Cs2AgRhCl6 in Fm-3m by r2SCAN+rVV10 => magnetic moment 0.00 μB per formula unit
ZnInAl3As4Se in R3m by DFT-HSE06 => magnetic moment 0.00 μB per formula unit
ZrFe4P2 in P42/mnm by DFT-r2SCAN => magnetic moment 9.37 μB per formula unit
tetragonal MoFe2Al in #139 by DFT-PBEsol => magnetic moment 0.00 μB per formula unit
BaIr2GeSi in P4/nmm by DFT-r2SCAN => magnetic moment 0.00 μB per formula unit
rhombohedral manganese ditelluride (MnTe2) in #166 by r2SCAN+rVV10 => magnetic moment 3.1 μB per formula unit
orthorhombic chromium(III) sulfide (Cr2S3) in #70 by DFT-PBE => magnetic moment 0.00 μB per formula unit
β-cadmium indium selenide in #82 by r2SCAN+rVV10 => magnetic moment 0.00 μB per formula unit
K3Hg4F12 in Im-3 by r2SCAN+rVV10 => magnetic moment 0.00 μB per formula unit
rhombohedral Ag2F3 in #167 by DFT-r2SCAN => magnetic moment 1.0 μB per formula unit
monoclinic RbBa2Sr2Ca2H5S4 in #12 by DFT-r2SCAN => magnetic moment 0.00 μB per formula unit
monoclinic YHf5N4 in #12 by r2SCANh => magnetic moment 0.00 μB per formula unit
orthorhombic AlTiSe3 in #36 by r2SCAN+rVV10 (remark: the magnetic order is undecided) => magnetic moment 0.59 μB per formula unit
tetragonal AgAlSiS4 in #82 by DFT-PBE => magnetic moment 0.00 μB per formula unit
hexagonal Li6Ca2Ir6As7 in #174 by r2SCAN+rVV10 => magnetic moment 0.00 μB per formula unit
cubic Mn3As2 in #224 by DFT-r2SCAN => magnetic moment 0.00 μB per formula unit